When Cr2FeO4 (Fd-3m) is calculated with DFT (PBE), the magnetic moment is 2.00 μB/formula unit.
When O9Sb2Si3 (P63/m) is calculated with r2SCAN+rVV10, the magnetic moment is 0.00 μB/formula unit.
We ran PBEsol+SOC on AgCoCu2In (Cmcm) (remark: another spin order may be lower) and found that its magnetic moment is 1.62 μB/formula unit.
When Rb2NaAu7 (Cmmm) is calculated with DFT (r2SCAN), the magnetic moment is 0.00 μB/formula unit.